Computed values

## HfIrPdGa in F-43m, cubic
r²SCAN results
unscreened free-carrier plasma energy ħω_p: 4.90 eV
energy of the lowest plasmon mode: 14.95 eV
solar absorptance at zero transmittance: 45 %
luminous transmittance T<sub>lum</sub> for a 10 nm thin film: 34 %
interband ε<sub>2</sub> averaged over 800–2500 nm: 35